V₂Pt₉Al [P4/mmm, no. 123] was studied in r2SCAN, where its total magnetic moment equals 0.00 μB per formula unit.